Formula	Space group	Method	Unit cell volume (14 atoms) [Å³]
ScCr₂Te₄	C2/m, #12	SevenNet-0 (machine-learned potential)	369.5